Calculated properties

formula	space group	case	functional	computed smallest direct gap [eV]	lab value
monoclinic LuH2O2Cl	P21/m, No. 11	(010) surface plane, thickness t = 5.2 Å	HSE12	6.258	-
SrSiF6	R-3	-	DFT-HSE06	10.11	-
monoclinic SrPb2Br5Cl	Cm, No. 8	-	DFT-HSE06	4.354	-
tetragonal PbMg4SeTe4	I4/mmm, No. 139	-	LAK	1.185	-
cadmium dolomite (MgCdC2O6)	-	-3% uniaxial deformation along [11-20]	mBJ	7.159	-
chalcopyrite AgInSe2	-	-	DFT-HSE06	0.960	band gap = 1.2 eV (chalcopyrite, 298 K)
rocksaline MgMoN2	-	-	DFT-HSE06	2.413	-
BaHSI	P63mc	-	DD-r2SCANH	6.288	-
monoclinic P4S9	P21/c, No. 14	+2% uniaxial deformation along [100]	rVV10	2.259	-
monoclinic LiIn2S3I	Cm, No. 8	-	DFT-HSE06	2.351	-